Calculations on ScYAl2O6 in R32 with MACE-MPA-0 (machine-learned potential) yield a unit cell volume (hexagonal axes) of 300.9 Å³ and a number of formula units Z of 3.

Calculations on double perovskite Lu2NiMnO6 with PBE+U yield a unit cell volume (20 atoms) of 219.0 Å³.

Calculations on Ga2S3 (gallium sesquisulfide) in R-3c with DFT-PBE yield a unit cell volume (hexagonal axes) of 565.3 Å³ and a number of atoms in the cell of 30.

Calculations on K2Ni2C12O12·2H2O in P21/c with DFT-r2SCAN yield a unit cell volume (Z = 2) of 713.3 Å³.